Computed values

Ta-Mo compound TaMo4 (R-3m, rhombohedral) | HSE06 | unit cell volume (hexagonal axes, 15 atoms): 237.8 Å³